First-principles data

LiNiBi2 (P-3m1) was studied in r²SCAN, where its total spin moment equals 0.00 μB/formula unit.